{"compound": "NaCd2GaSe2S2", "space_group": "Fmm2, no. 42", "method": "r²SCAN", "static ε_r": 8.7}
{"compound": "In3VO6", "space_group": "R-3, no. 148", "method": "r²SCAN+U and PBEsol+U", "static ε_r": 12.4}
{"compound": "wurtz-stannite MgCu2SiS4", "system": "+1.5% biaxial strain parallel to (001), zero out-of-plane strain", "method": "PBEsol", "static ε_r": 9.1}
{"compound": "Ca2In2S5", "space_group": "P-3m1, no. 164", "method": "r²SCAN and r²SCAN+rVV10", "static ε_r": 10.9}
{"compound": "MgHfIrTl", "space_group": "F-43m, no. 216", "method": "r²SCAN", "remark": "doubtful", "static ε_r": 35.9}
{"compound": "Mg5ZnTe6", "space_group": "P31m, no. 157", "method": "PBEsol", "static ε_r": 8.4}
{"compound": "Cs4Pt2S2TeSe", "space_group": "Cm", "system": "at 2 GPa", "method": "r²SCAN", "static ε_r": 8.7}